DFT results

[r2SCAN with HSE06 band edges] ZrCa2O4 (Pbam, no. 55), oxygen-site fluorine, Wyckoff position 4h (0.14, 0.81, 0.5), at the chemical potential limit most favourable to the defect (remark: further charges may be stable): formation energy with Fermi level in mid gap = -1.03 eV
[r2SCAN+rVV10 with HSE06 band edges] InBa2SbSe5 (Cmc21, no. 36), selenium-site fluorine, Wyckoff position 4a at (0, 0.28, 0.03), chemical potentials most favourable to the defect (remark: By its imaginary polar vibration the perfect crystal would distort at 0 K, and these numbers are for the undistorted form): formation energy with Fermi level in mid gap = 0.83 eV
[r2SCAN with HSE06 band edges] quartz-type BAsO4, oxygen-site chlorine, Wyckoff 6c, x = 0.13, y = 0.72, z = 0.29, in the chemical potential limit that most favors the defect: formation energy with Fermi level in mid gap = 3.08 eV
[r2SCAN with HSE06 band edges] γ-MnP4, phosphorus-site germanium, Wyckoff position 4a at (0.03, 0.42, 0.76), chemical potentials most favourable to the defect (remark: further charges may be stable): formation energy with Fermi level in mid gap = 0.68 eV
[r2SCAN+rVV10 with HSE06 band edges] Al3Ba3As5 (R-3c, no. 167), barium vacancy, Wyckoff 12c, x = 0, y = 0, z = 0.1, in the chemical potential limit that most favors the defect: formation energy with Fermi level in mid gap = 0.52 eV
[r2SCAN+rVV10 with HSE06 band edges] wurtzite InAs (P63mc, no. 186), arsenic-site germanium, under the most favorable growth conditions for the defect: formation energy with Fermi level in mid gap = 0.73 eV
[r2SCAN with HSE06 band edges] alpha-Bi2O3 (P21/c), Mg on Bi's site, site 4e at 0.02 0.18 0.36, in the growth that favours it most (remark: further charges may be stable): formation energy with Fermi level in mid gap = 0.85 eV
[r2SCAN with HSE06 band edges] Sr2TeF2 (I4/mmm, no. 139), tellurium interstitial, under the most favorable growth conditions for the defect (remark: further charges may be stable): formation energy with Fermi level in mid gap = 2.27 eV
[r2SCAN with HSE06 band edges] MgS (R3m, no. 160), magnesium-site aluminum, Wyckoff position 3a at (0, 0, 0.22), chemical potentials most favourable to the defect (remark: further charges may be stable): formation energy with Fermi level in mid gap = -0.50 eV
[r2SCAN+rVV10 with HSE06 band edges] CdAg2GeTeSe3 (Cm, no. 8), selenium-site nitrogen, Wyckoff position 2a at (0.85, 0, 0.71), chemical potentials most favourable to the defect: formation energy with Fermi level in mid gap = 2.86 eV
[r2SCAN+rVV10 with HSE06 band edges] Sr4SbAsO (I4mm), Li on Sr's site, site 4b at 0 0.5 0.16, in the growth that favours it most (remark: further charges may be stable): formation energy with Fermi level in mid gap = 0.46 eV
[r2SCAN with HSE06 band edges] MgCuP (Pnma), P vacancy, in the growth that favours it most: formation energy with Fermi level in mid gap = 2.31 eV
[r2SCAN with HSE06 band edges] TaON (C2/m, no. 12), nitrogen-site carbon, Wyckoff 4i, x = 0.26, y = 0, z = 0.15, growth conditions giving the defect its lowest formation energy (remark: further charges may be stable): formation energy with Fermi level in mid gap = 2.77 eV
[r2SCAN with HSE06 band edges] AgYSe2 (P212121, no. 19), yttrium-site holmium, under the most favorable growth conditions for the defect: formation energy with Fermi level in mid gap = 0.10 eV
[r2SCAN with HSE06 band edges] Sr2Zn2As3 (C2/m), Sr vacancy, site 4i at 0.23 0 0.84, in the growth that favours it most (remark: further charges may be stable): formation energy with Fermi level in mid gap = 0.98 eV
[r2SCAN+rVV10 with HSE06 band edges] Cu2BaGeSe4 (P3121, no. 152), barium-site potassium, under the most favorable growth conditions for the defect: formation energy with Fermi level in mid gap = -0.09 eV
[r2SCAN with HSE06 band edges] chalcopyrite CuGaS2 (I-42d), Tm on Cu's site, in the growth that favours it most (remark: further charges may be stable): formation energy with Fermi level in mid gap = 2.73 eV
[r2SCAN with HSE06 band edges] K2LiAlP2 (Ibam), Al vacancy, in the growth that favours it most (remark: further charges may be stable): formation energy with Fermi level in mid gap = 2.18 eV
[r2SCAN+rVV10 with HSE06 band edges] In2Bi4S9 (P-3c1, no. 165), sulfur-on-indium antisite, under the most favorable growth conditions for the defect: formation energy with Fermi level in mid gap = 1.24 eV
[r2SCAN with HSE06 band edges] double perovskite ScBa2SbO6, oxygen-site nitrogen, under the most favorable growth conditions for the defect: formation energy with Fermi level in mid gap = 2.43 eV